DFT results

Q: What does PET-OMat-S (machine-learned potential) give for ZrNb₃Ti₄Ge₄ (space group Amm2, #38)?
A: The Voigt–Reuss–Hill shear modulus is 72.01 GPa, the Hill-averaged Young's modulus is 184.4 GPa, the maximum phonon frequency at Γ (simulation cell) is 342.9 cm⁻¹, the enthalpy of mixing ΔH_mix from the I4/mmm end members NbTiGe and ZrTiGe is -1.784 meV atom⁻¹, the Hill-averaged Poisson ratio is 0.280 and the polycrystalline longitudinal elastic wave velocity vl is 5.824 km/s.

Q: What does DFT (LDA) give for FeIr₅ (space group Cm, #8)?
A: The magnetic moment per atom is 0.45 μB per atom.

Q: What does DFT (r2SCAN) give for Li₂RuVO₆ (space group Pc, #7)?
A: The K0 is 130 GPa.

Q: What does DFT (r2SCAN) give for Co₂Si₃O₈ (space group I2₁2₁2₁, #24)?
A: The shear modulus μ is 35 GPa and the Young's modulus E is 88 GPa.

Task: estimate the r2SCAN+rVV10 result for CsPb₂GaCl₈ (space group P1̄, #2).
Answer: Vzz at the Cs nucleus 3.87 ×10²¹ V/m², asymmetry parameter η of the Cs EFG tensor 0.74, magnitude of e²qQ/h at the Cs site 0.321 MHz, Cs NQR frequency ν_NQR (highest line) 0.065 MHz, Vzz at the Pb nucleus -13.9 ×10²¹ V/m² and asymmetry parameter η of the Pb EFG tensor 0.86

Q: What does phonons at Γ and the response to a field (r2SCAN+rVV10) give for MgCdZn₂Te₄ (space group I4̄, #82) (temperature: 300, bands: hse06, carriers: electrons, doping: 19)?
A: The total (electronic + ionic) dielectric constant passed to AMSET is 9.5 and the effective POP energy is 25 meV.

Q: What does hybrid DFT (HSE06) give for the point defect Si(Ga) in BaGaF₅ (space group P2₁2₁2₁, #19) (remark: further charges may be stable)?
A: The (+/0) CTL above the VBM is 7.69 eV and the (+/0) CTL below the CBM is 0.85 eV.

Task: estimate the hybrid DFT (HSE06) result for Ba2Cu2F7 (space group P-1).
Answer: calculated band gap 0.72 eV

Q: What does DFT (r2SCAN) give for Pr₃Tm (space group Pm3̄m, #221)?
A: The ρ_calc is 7.08 g/cm3 and the N(EF) is 1.27 per eV per atom.

Task: estimate the SCAN result for ordered MgSe₀.₁₂₅Te₀.₈₇₅ (space group Pmm2, #25) (+1.5% uniaxial strain along [010]).
Answer: electron effective mass 0.22 m_0

Task: estimate the DD-RSH-CAM result for interstitial H in KInBr4 (space group Pnna).
Answer: (+/−) CTL above the VBM 3.86 eV and (+/−) CTL below the CBM 2.04 eV

Task: estimate the DFT (r2SCAN) result for a neutral Rb vacancy in RbCu4Se3 (space group P4/mmm) (Rb-rich).
Answer: E_f (unrelaxed) 2.50 eV and net magnetic moment change Δμ 0.0 μ_B

Task: estimate the DFT (r2SCAN) result for MgTa₄Se₈ (space group C2/m, #12).
Answer: hull distance 52 meV atom⁻¹, cohesive energy 5.12 eV/atom, ρ_calc 7.94 g/cm3 and energy of formation including the spin-orbit interaction -0.982 eV/atom

Task: estimate the DFT (r2SCAN) result for the neutral point defect V(Zn) in kesterite-type Cu₂ZnSnS₄ (Zn-rich).
Answer: E_f (unrelaxed) 2.60 eV and net magnetic moment change Δμ 0.0 μ_B

Q: What does r2SCAN+rVV10 with HSE06 band edges give for the point defect Sᵢ in HfS₂ (space group R3̄m, #166) (in the growth that favours it most) (remark: further charges may be stable)?
A: The energy of defect formation with the Fermi level at the gap centre is 1.40 eV.

Task: estimate the DFT (r2SCAN) result for SrScIn₂ (space group P4/mmm, #123).
Answer: plasma frequency ωp 4.25 eV, vF,rms 5.79 ×10⁵ m/s, resistivity–mean free path product (ρλ) 17.0 ×10⁻¹⁶ Ω m², ħω_p,min 3.77 eV, maximum plasma energy ħω_p 4.46 eV and electrical resistivity times electron mean free path (ρ·λ) for transport along the best axis 15.3 ×10⁻¹⁶ Ω m²

Q: What does r2SCAN+rVV10 give for Rh(NH₃)₃Cl₃ (space group P2₁/m, #11)?
A: The hull distance is 0.0 meV atom⁻¹, the cohesive energy is 3.49 eV/atom and the ρ_calc is 2.53 g/cm3.

Q: What does r2SCAN+rVV10 give for a film of Fm3̄m LaSe(100) on C2/m TiO(201̄)?
A: The work of separation is 1.17 J m-2, the shortest film–substrate distance is 2.49 Å and the work function of LaSe minus that of TiO is -0.24 eV.

Q: What does DFT (r2SCAN) give for Ho₂SiO₄S (space group Pbcm, #57)?
A: The rms vibrational amplitude of Ho in the a direction at 298 K is 0.067 Å, the RMS atomic displacement (Ho, b axis, 298 K) is 0.063 Å, the rms displacement of Ho along c at 298 K is 0.072 Å, the rms vibrational amplitude of Si in the a direction at 298 K is 0.057 Å, the RMS atomic displacement (Si, b axis, 298 K) is 0.059 Å and the rms displacement of Si along c at 298 K is 0.059 Å.

Q: What does r2SCAN+rVV10 give for a film of I4̄2d SiO₂(001) on Pnma P₂O₅(100), lattice match 2?
A: The work of separation is 0.538 J m-2, the shortest film–substrate distance is 1.59 Å and the interface dipole potential step ΔV is -1.41 eV.

Q: What does DFT-PBEsol give for L12 TiAl₃ (+1% uniaxial strain along [110])?
A: The electronic DOS in a window of about ±0.2 eV centered on the Fermi energy is 0.596 states/eV per atom, the ⟨vF⟩ is 5.167 10⁵ m/s, the energy relative to the unstrained structure is 0.788 meV atom⁻¹ and the σ_uniaxial (tensile > 0) is 1.829 GPa.

Q: What does r2SCAN+U+rVV10 shifted to the HSE06 gap give for NiSO₃·6H₂O (space group R3, #146)?
A: The n(0) is 1.54, the electronic part of the relative permittivity (εel) is 2.39, the n at 589 nm is 1.56, the static electronic birefringence is 0.041, the birefringence value (Δn) at λ = 589 nm is 0.043 and the Abbe value is 63.
Experiment gives NiSO3·6H2O (R3) a refractive index of 1.509 (hexagonal, single crystal, at 546 nm, along c, green Hg light).

Task: estimate the PET-MAD-S 1.6 (machine-learned potential) result for Mo₂IrRh (space group P4/mmm, #123).
Answer: elastic constant C44 164.2 GPa, Hill-averaged Poisson ratio 0.273, polycrystalline longitudinal elastic wave velocity vl 5.548 km/s, shear sound speed (polycrystalline) 3.102 km/s and ΘD (elastic) 420.1 K

Task: estimate the DFT (r2SCAN) result for YCoP (space group P63/mmc).
Answer: magnetic moment per atom 0.00 μB per atom